Calculated properties

## PrLaK<sub>2</sub>S<sub>4</sub> [P2/m]
r2SCAN+rVV10 results
effective electron mass at 12° to the ab-plane normal: 0.76 m₀
electron mass transverse to that direction: 0.62 m₀